DFT results

With r2SCAN, we obtain for Eu₂Pt₃Sn₅ [Cmc2₁, orthorhombic] a number of electrons in occupied 5d states per Eu atom of 1.9, a band center ε_5d − E_F of occupied Eu states of -3.47 eV, a number of electrons in occupied 4f states per Eu atom of 6.8, a band center ε_4f − E_F of occupied Eu states of -0.35 eV, a number of electrons in occupied 5d states per Pt atom of 9.0 and a band center ε_5d − E_F of occupied Pt states of -3.66 eV.
Calculations on trirutile NiSb₂O₆ with HSE06 yield a high-frequency dielectric constant of 4.09, a n of 2.02, a birefringence of 0.100, a sub-bandgap reflectance of 0.114 and an electronic polarizability α_e of 12.2 Å³ per formula unit.